With r2SCAN, we obtain for Sr$_3$Zn$_2$Al$_7$ (R-3m) an average Bader volume per Sr atom of 19.3 Å³, an average Bader volume per Zn atom of 22.4 Å³ and an average Bader volume per Al atom of 22.1 Å³.

Calculations on Nb5Mo4Pt (P4/mmm) with r2SCAN yield an average Bader volume per Nb atom of 14.7 Å³, an average Bader volume per Mo atom of 18.2 Å³ and an average Bader volume per Pt atom of 21.1 Å³.

With r2SCAN, we obtain for Er$_2$Te$_4$O$_{11}$ (C2/c) an average Bader volume per Er atom of 12.2 Å³, an average Bader volume per Te atom of 17.3 Å³ and an average Bader volume per O atom of 13.5 Å³.

With r2SCAN, we obtain for AgAu$_5$Zn$_4$ (P4/mmm) an average Bader volume per Ag atom of 16.2 Å³, an average Bader volume per Au atom of 19.8 Å³ and an average Bader volume per Zn atom of 11.2 Å³.

With r2SCAN, we obtain for YRhSbO (P4/nmm) an average Bader volume per Y atom of 14.1 Å³, an average Bader volume per Rh atom of 19.4 Å³, an average Bader volume per Sb atom of 26.3 Å³ and an average Bader volume per O atom of 13.4 Å³.

With r2SCAN, we obtain for Ti$_3$Fe$_4$P$_4$ (Immm) an average Bader volume per Ti atom of 9.4 Å³, an average Bader volume per Fe atom of 10.6 Å³ and an average Bader volume per P atom of 15.8 Å³.

Calculations on Pd$_4$Ga (Fdd2) with r2SCAN yield an average Bader volume per Pd atom of 15.7 Å³ and an average Bader volume per Ga atom of 11.9 Å³.

Calculations on La$_2$RuIn$_8$ (P4/mmm) with r2SCAN yield an average Bader volume per La atom of 23.4 Å³, an average Bader volume per Ru atom of 22.1 Å³ and an average Bader volume per In atom of 26.1 Å³.

With r2SCAN, we obtain for WRu$_2$P (P4/mmm) an average Bader volume per W atom of 14.7 Å³, an average Bader volume per Ru atom of 13.9 Å³ and an average Bader volume per P atom of 11.0 Å³.

With r2SCAN, we obtain for Nb4V2C3P3 (C2/c) an average Bader volume per Nb atom of 11.8 Å³, an average Bader volume per V atom of 8.8 Å³, an average Bader volume per C atom of 11.6 Å³ and an average Bader volume per P atom of 18.1 Å³.

With r2SCAN, we obtain for V$_2$RhIr (Cmmm) an average Bader volume per V atom of 9.5 Å³, an average Bader volume per Rh atom of 16.7 Å³ and an average Bader volume per Ir atom of 18.8 Å³.

With r2SCAN, we obtain for Nb4Mn5Al (P4/mmm) an average Bader volume per Nb atom of 14.8 Å³, an average Bader volume per Mn atom of 14.7 Å³ and an average Bader volume per Al atom of 13.3 Å³.

Calculations on fluorite-type copper dialuminide (Fm-3m) with r2SCAN yield an average Bader volume per Cu atom of 28.4 Å³ and an average Bader volume per Al atom of 9.4 Å³.

With r2SCAN, we obtain for Ba2PdCuSn4 (Amm2) an average Bader volume per Ba atom of 27.7 Å³, an average Bader volume per Pd atom of 24.4 Å³, an average Bader volume per Cu atom of 18.9 Å³ and an average Bader volume per Sn atom of 30.8 Å³.

With r2SCAN, we obtain for ordered Zr$_{0.25}$Ti$_{0.75}$Au (P4mm) an average Bader volume per Zr atom of 16.2 Å³, an average Bader volume per Ti atom of 12.7 Å³ and an average Bader volume per Au atom of 21.7 Å³.

With r2SCAN, we obtain for Ti$_2$V$_4$In$_3$C$_3$ (C2/c) an average Bader volume per Ti atom of 9.8 Å³, an average Bader volume per V atom of 10.3 Å³, an average Bader volume per In atom of 23.2 Å³ and an average Bader volume per C atom of 12.0 Å³.

Calculations on Mg$_{30}$AlVO$_{32}$ (P4/mmm) with r2SCAN+U yield an average Bader volume per Mg atom of 4.5 Å³, an average Bader volume per Al atom of 3.3 Å³, an average Bader volume per V atom of 11.6 Å³ and an average Bader volume per O atom of 14.1 Å³.

Calculations on Cr3Ta8O24 (Pmm2) with r2SCAN+U yield an average Bader volume per Cr atom of 8.0 Å³, an average Bader volume per Ta atom of 9.2 Å³ and an average Bader volume per O atom of 12.8 Å³.

With r2SCAN+rVV10, we obtain for C$_{12}$H$_{32}$CuLi$_2$O$_{18}$ (P1) an average Bader volume per Li atom of 3.0 Å³, an average Bader volume per Cu atom of 11.4 Å³, an average Bader volume per H atom of 3.7 Å³, an average Bader volume per C atom of 6.3 Å³ and an average Bader volume per O atom of 16.2 Å³.

Calculations on RbAg$_2$BrCl$_2$ (P2$_1$/m) with r2SCAN+rVV10 yield an average Bader volume per Rb atom of 28.5 Å³, an average Bader volume per Ag atom of 20.1 Å³, an average Bader volume per Br atom of 35.0 Å³ and an average Bader volume per Cl atom of 30.5 Å³.

Calculations on KNi$_2$Te$_3$ (P-3m1) with r2SCAN+rVV10 yield an average Bader volume per K atom of 22.2 Å³, an average Bader volume per Ni atom of 15.1 Å³ and an average Bader volume per Te atom of 36.8 Å³.

With r2SCAN, we obtain for La$_3$Ir$_2$Ga$_4$ (C2/m) an average Bader volume per La atom of 23.1 Å³, an average Bader volume per Ir atom of 25.2 Å³ and an average Bader volume per Ga atom of 20.5 Å³.

Calculations on MgNiF$_6$ (R-3m) with r2SCAN+U+rVV10 yield an average Bader volume per Mg atom of 5.1 Å³, an average Bader volume per Ni atom of 6.2 Å³ and an average Bader volume per F atom of 16.0 Å³.

With r2SCAN, we obtain for TlFe$_2$S$_3$ (P2$_1$/m) an average Bader volume per Tl atom of 31.5 Å³, an average Bader volume per Fe atom of 11.4 Å³ and an average Bader volume per S atom of 28.0 Å³.

Calculations on α-zinc pyrophosphate with r2SCAN yield an average Bader volume per Zn atom of 9.5 Å³, an average Bader volume per P atom of 2.7 Å³ and an average Bader volume per O atom of 13.9 Å³.

With r2SCAN, we obtain for Pt$_2$NiGe (I4/mcm) an average Bader volume per Pt atom of 16.8 Å³, an average Bader volume per Ni atom of 10.4 Å³ and an average Bader volume per Ge atom of 11.7 Å³.

Calculations on MnInCr$_4$Se$_8$ (F-43m) with r2SCAN yield an average Bader volume per Mn atom of 15.9 Å³, an average Bader volume per In atom of 21.9 Å³, an average Bader volume per Cr atom of 11.2 Å³ and an average Bader volume per Se atom of 29.0 Å³.

Calculations on ZrPtAgIn (F-43m) with r2SCAN yield an average Bader volume per Zr atom of 13.8 Å³, an average Bader volume per Pt atom of 24.2 Å³, an average Bader volume per Ag atom of 18.5 Å³ and an average Bader volume per In atom of 17.4 Å³.

Calculations on Y$_3$Zn$_3$In$_2$ (Cmcm) with r2SCAN yield an average Bader volume per Y atom of 18.2 Å³, an average Bader volume per Zn atom of 23.6 Å³ and an average Bader volume per In atom of 28.4 Å³.

With r2SCAN, we obtain for germanium dioxide (GeO$_2$) (P6$_3$22) an average Bader volume per Ge atom of 7.8 Å³ and an average Bader volume per O atom of 18.5 Å³.

With r2SCAN+rVV10, we obtain for Al(C$_4$O$_4$)(OH)·3H$_2$O (P-1) an average Bader volume per Al atom of 3.1 Å³, an average Bader volume per H atom of 1.6 Å³, an average Bader volume per C atom of 7.4 Å³ and an average Bader volume per O atom of 16.3 Å³.

Calculations on Ra$_2$CeIrO$_6$ (Fm-3m) with r2SCAN yield an average Bader volume per Ra atom of 25.1 Å³, an average Bader volume per Ce atom of 15.1 Å³, an average Bader volume per Ir atom of 12.0 Å³ and an average Bader volume per O atom of 12.8 Å³.